r²SCAN run on Hf1 Mn3 N5 Sr1 [Cmcm] finished: DOS at the Fermi level = 0.174 per eV per atom